DFT results

compound  space group  method  result
B33 ZrNi  Cmcm  PET-MAD-S 1.6 (machine-learned potential)  cell volume (Z = 4) 133.0 Å³
chalcopyrite zinc silicon arsenide  -  PET-OMat-S+D3(BJ) (machine-learned potential)  conventional cell volume 342.1 Å³; number of atoms in the cell 16
hexagonal NiZnSr2O5  P-62m  r²SCAN+U  cell volume (54 atoms) 719.3 Å³
tetragonal SnAlRe  I4mm  SOGGA  volume of the conventional unit cell (Z = 2) 96.72 Å³